We ran r²SCAN+U on cubic Rb₄SrNp₃O₁₂ in Im-3m and found that its first-neighbor distance r(Np–O) is 1.91 Å, its first-neighbor distance r(Sr–O) is 2.45 Å and its first-neighbor distance r(Rb–O) is 3.08 Å.
We ran MACE-MPA-0 (machine-learned potential) on orthorhombic Ti₂VMoN₂ in Imm2 (under uniaxial strain of -3% in the [001] direction, other dimensions fixed) and found that its lowest ω_opt(Γ) (< 0 if imaginary) is 158.9 cm^-1.
We ran rev-vdW-DF2 on a sheet of Nb2IrS6 in C2/m (2 layers) and found that its energy of cleavage is 0.4 J m⁻².
When Mo on Bi's site in BiF5 in I4/m (in equilibrium with the phases into which the crystal would decompose) is calculated with r²SCAN+rVV10 with HSE06 band edges (remark: further charges may be stable), the defect formation energy with EF halfway between the VBM and CBM is 0.56 eV.